We ran PBEsol on Al replacing Zn in zinc-blende ZnSe (F4̄3m) (substituted fraction x = 1/16) and found that its ΔE_sub is 1.0 eV.